When the (111) surface of Co6BSn2 (space group Fm-3m) (8.6 Å film) is calculated with PBEsol+DMFT, the linear specific heat coefficient γ is 96.12 mJ/(mol K²).
We ran r²SCAN+rVV10 on KTlHgSnTe4 (space group I222) and found that its S_vib(50 K) is 104.0 J/(mol K), its S_vib(100 K) is 208.8 J/(mol K), its S_vib(200 K) is 336.0 J/(mol K), its S_vib(298 K) is 412.8 J/(mol K), its S_vib(600 K) is 551.2 J/(mol K) and its S_vib(1000 K) is 652.8 J/(mol K).